When NaAgMnTe₂ in Cm, monoclinic is calculated with LDA, the magnetic moment is 0.00 μB per formula unit.
We ran r2SCAN on Zr2GaC in P63/mmc and found that its magnetic moment is 0.00 μB per formula unit.
We ran r2SCAN on Cu₂RuO₅ in P1, triclinic and found that its magnetic moment is 0.99 μB per formula unit.
When Sc₃GeS₂ in Immm, orthorhombic is calculated with PBEsol, the magnetic moment is 0.00 μB per formula unit.
We ran r2SCAN on CsK2ZnF6 in P21/c and found that its magnetic moment is 1.0 μB per formula unit.
When Mg₇NiO₈ in R-3m, rhombohedral is calculated with r²SCAN+U (remark: the magnetic order is undecided), the magnetic moment is 2.00 μB per formula unit.
When Ti₅Co₂AuC₅ in Pmma, orthorhombic is calculated with PBEsol (remark: the magnetic order is undecided), the magnetic moment is 2.72 μB per formula unit.
We ran r2SCAN on Sm3WO6(BO3) in P63 (remark: 4f moments left out) and found that its magnetic moment is 0.00 μB per formula unit.